Calculated properties

* Ge1 Se1 Ta2 (Imm2): PET-MAD-S 1.6 (machine-learned potential) unit cell volume (8 atoms) 139.8 Å³
* ordered Zr0.5Ti0.5Se3 (Pm): HSE06+D3(BJ) unit cell volume 170.0 Å³, number of atoms in the cell 8
* As2 Ca9 Se6 (Cmcm): r2SCAN meta-GGA cell volume V (68 atoms) 1856 Å³, volume per atom 27.29 Å³
* Mg7Bi2 (P-31m): r2SCAN meta-GGA unit cell volume (Z = 1) 221.7 Å³